DFT results

formula	space group	theory	result
BaSrAgBi	F-43m	r²SCAN shifted to the HSE06 gap+SOC	direct absorption at 589 nm 46 per μm; efficiency of an ideal solar cell 0.5 μm thick by direct absorption 0.7 %
cubic Ra2MgPuO6	Fm-3m	r²SCAN shifted to the HSE06 gap	direct absorption at 589 nm 0.00 per μm; efficiency of an ideal solar cell 0.5 μm thick by direct absorption 4.7 %
cubic double perovskite Cs2AgCrBr6	-	r²SCAN+U+rVV10 shifted to the HSE06 gap	direct absorption at 589 nm 0.00 per μm; efficiency of an ideal solar cell 0.5 μm thick by direct absorption 8.8 %
trigonal CsNaBiF6	P-31c	r²SCAN shifted to the HSE06 gap	direct absorption at 589 nm 0.00 per μm
trigonal BaBi(PO4)2	P-3	r²SCAN shifted to the HSE06 gap	direct absorption at 589 nm 20 per μm
B1 indium nitride	-	r²SCAN shifted to the HSE06 gap	direct absorption at 589 nm 4.0 per μm; efficiency of an ideal solar cell 0.5 μm thick by direct absorption 10.8 %
rhombohedral CsMoCl6	R3m	r²SCAN+U+rVV10 shifted to the HSE06 gap	direct absorption at 589 nm 1.4 per μm; efficiency of an ideal solar cell 0.5 μm thick by direct absorption 21.3 %
cubic K2Pb2S3	I2_13	r²SCAN shifted to the HSE06 gap+SOC	direct absorption at 589 nm 9.5 per μm; efficiency of an ideal solar cell 0.5 μm thick by direct absorption 27.8 %
cubic PbCd6O8	Fm-3m	r²SCAN shifted to the HSE06 gap	direct absorption at 589 nm 0.19 per μm; efficiency of an ideal solar cell 0.5 μm thick by direct absorption 7.2 %
cubic Ba3IrO6	Fm-3m	r²SCAN shifted to the HSE06 gap	direct absorption at 589 nm 0.25 per μm; efficiency of an ideal solar cell 0.5 μm thick by direct absorption 12.6 %